formula & symmetry & theory & cell volume [Å³] & number of atoms in the cell & volume per atom [Å³] \\
\hline
Cu$_{3}$PSSe$_{3}$ & Cm & hybrid DFT (HSE06) & 318.7 & 16 & 19.92 \\